At the r2SCAN level, InAuCl4 [P21/c, #14] shows a unit cell volume of 336.0 Å³, a number of atoms in the cell of 12 and a volume per atom of 28.00 Å³.